- NaLiTi₃O₇ in Fmmm: r²SCAN nearest-neighbour bond length d(Ti–O) 1.84 Å, nearest-neighbour bond length d(Li–O) 2.00 Å, nearest-neighbour bond length d(Na–O) 2.29 Å
- CdSnP₂(100) (I4̄2d)/ZnSe(100) (F4̄3m) heterojunction, coincidence cell 2: r2SCAN+rVV10 (remark: not checked against measurements) valence band offset (CdSnP₂ relative to ZnSe) 0.05 eV, conduction band offset (CdSnP₂ relative to ZnSe) -0.89 eV
- wurtzite-derived Zn₃MoN₄: r²SCAN isochoric specific heat capacity (298 K) 0.431 J/(g K)
- Sr₂Au₄Zn₃Ga in P4̄m2: r²SCAN Sr 4d projected DOS at the Fermi level (states/eV per Sr atom) 0.54, Au 5d projected DOS at the Fermi level (states/eV per Au atom) 0.063, Zn 3d projected DOS at the Fermi level (states/eV per Zn atom) 0.006, Ga 4s projected DOS at the Fermi level (states/eV per Ga atom) 0.036, Ga 4p projected DOS at the Fermi level (states/eV per Ga atom) 0.72
- 4H-PbI2 in P63mc: r2SCAN and r2SCAN+rVV10 refractive index n_⊥ for polarisation normal to c 2.466, n (E ∥ c) 2.156 [measured: PbI2 (P-3m1): refractive index = 2.8 (at 589 nm, in the basal plane), refractive index = 2.13 (at 589 nm, along c)]
- ordered Mg₀.₁₂₅Zn₀.₈₇₅Se in F4̄3m: r²SCAN temperature derivative of the conduction band minimum energy at 300 K without thermal expansion -0.16 meV/K, fixed-lattice zero-point renormalisation of the conduction band edge -29 meV, CBM renormalization at 300 K without thermal expansion -66 meV
- Ni5GaAl4 in P4/mmm: r²SCAN bulk modulus B_0 178 GPa
- La₂PdPt₃Si₄ in P4̄m2: r²SCAN average volume per atom 18.3 Å³ per atom
- F-43m GaP(110) on Pnnm RuSb2(110): r2SCAN+rVV10 work per unit area to separate the interface into two free surfaces 0.772 J/m², shortest distance across the interface 2.49 Å, interface dipole potential step ΔV 0.528 eV
- Cs3Y2I9 in P63/mmc: r2SCAN+rVV10 hole effective mass in the ab plane 1.4 m_e, c-axis hole mass m_h,c 4.9 m_e
- dicobalt boride in Fddd: r2SCAN with spin-orbit coupling in second variation μ_orb of the most magnetic atom (r2SCAN) 0.046 μ_B
- CaLa₇ in Fm3̄m: r²SCAN E_f 0.03 eV atom⁻¹
- ZrAg₅Sb in P4/mmm: r²SCAN density 8.641 g/cm3, nearest-neighbor distance averaged over all atoms 2.915 Å, a 4.223 Å, lattice parameter c 8.107 Å, mean first-shell distance ⟨R⟩ for the Ag site 2.959 Å
- Ta₂SnO₆ in C2/c, (010) in-plane biaxial strain of -4.5%: r²SCAN hole effective mass (harmonic mean over directions) 0.998 m_e, strain-induced change in total energy 36.22 meV/atom, average in-plane stress (tensile positive) -10.30 GPa
- PdCrO₄ in Cmmm: HSE06 computed E_g (direct) 1.75 eV
- Ba₈IrAgAu₂ in P2/m: r²SCAN 11 component of the elastic stiffness tensor in Voigt notation 22.7 GPa, 12 component of the elastic stiffness tensor in Voigt notation 11.4 GPa, 13 component of the elastic stiffness tensor in Voigt notation 17.8 GPa, 22 component of the elastic stiffness tensor in Voigt notation 28.9 GPa, 23 component of the elastic stiffness tensor in Voigt notation 15.7 GPa
- Y₂Zr₃Ir₂ in C2/m: r²SCAN yttrium electric field gradient (V_zz) 6.53 ×10²¹ V/m², yttrium electric field gradient (EFG) asymmetry parameter 0.28
- Nb₁.₅Mo₁.₅B₂ in P4/mbm, statistically disordered mixed crystal: r²SCAN mixing energy -18.5 meV/atom, enthalpic interaction parameter -0.123 eV per shared site, density 8.44 g/cm3, volume expansion relative to Vegard's rule -0.1 %
- CsTbS2 in P63/mmc, electrons: HSE06 thermoelectric power (TEP) at 900 K with doping of 1e+18 per cubic centimetre -654 uV/K, thermoelectric power (TEP) at 900 K with doping of 1e+19 per cubic centimetre -456 uV/K, thermoelectric power (TEP) at 900 K with doping of 1e+20 per cubic centimetre -261 uV/K, thermoelectric power (TEP) at 900 K with doping of 1e+21 per cubic centimetre -95 uV/K
- strontium zincate in Pna2₁: r²SCAN high-frequency dielectric constant 3.60, ionic part of the relative permittivity 5.54, optical index n 1.90, birefringence 0.058, below-bandgap Fresnel reflectance 0.096, electronic polarizability α_e 6.96 Å³ per formula unit
- CsMoP₂O₇ in P2₁/c: r2SCAN+U Mo quadrupolar coupling magnitude 0.568 MHz, highest-frequency Mo NQR line 0.166 MHz
- Y₂Au₃Ga₂ in C2/m: r²SCAN shear modulus G 40.1 GPa, Young's modulus 107 GPa, Poisson coefficient 0.33, density 10.8 g/cm3, bulk modulus 100 GPa, universal anisotropic index 1.3
- Cd₂Ge₃O₈ in C2/m: HSE06 E_f -1.59 eV atom⁻¹
- ScMnAl in Imma, neutral Mn-on-Al antisite (Mn_Al), simulation box of 36 atoms: r²SCAN DOS near E_F (about ±0.4 eV) 0.942 states/eV per atom, spin polarisation in the vicinity of the Fermi level -41.14 %, total magnetic moment per cell 32.67 μ_B, maximum local spin moment 3.138 μ_B
- RbAl(SeO₄)₂ in P3̄: r²SCAN n-type DOS effective mass 0.63 m_e, effective conduction band density of states (300 K) 1.3e+19 cm^-3, energy separation between the two lowest conduction bands 0.90 eV, valence-band hole effective mass 4.0 m_e, hole density-of-states effective mass 5.9 m_e, VB effective density of states at 300 K 3.6e+20 cm^-3
- Ag2MnV2Se6 in C2/m: r²SCAN silver electric field gradient (V_zz) -17.6 ×10²¹ V/m², silver electric field gradient (EFG) asymmetry parameter 0.06, manganese electric field gradient (V_zz) 3.20 ×10²¹ V/m², manganese electric field gradient (EFG) asymmetry parameter 0.67, Mn quadrupolar coupling magnitude 25.6 MHz, highest-frequency Mn NQR line 7.14 MHz
- V on AlGaAs2(110): r2SCAN with HSE06 band edges (remark: this method failed a lab check: a barrier's change between two contacts on one III–V crystal; this method failed a lab check: a barrier's change between two nitrides or other such compounds on Si or Ge) electron barrier height 0.66 eV, hole barrier height 1.08 eV
- hafnium germanate in I4₁/a, neutral vacant Ge site (Va_Ge), under germanium-rich conditions: r²SCAN change in net magnetic moment 0.0 μ_B
- NiPd3Zn in C2/m: r2SCAN + SOC spin-only saturation magnetization μ₀M_s 0.20 T
- Mg3TaPd12 in P4/mmm: r²SCAN L* (CIELAB colour) 83, a* value -1, colour coordinate b* 5, CIELAB chroma 6
- Na₄BeAlSi₄O₁₂Cl in I4̄, temp. 600 K: r²SCAN 50% quantile of the κ_L-weighted phonon frequency distribution for a 100 nm grain size 64 cm^-1, 90% quantile of the κ_L-weighted phonon frequency distribution for a 100 nm grain size 484 cm^-1
- La₂Sn₂O₅Se₂ in I4/mmm: mBJ median optical transition energy E_med 6.233 eV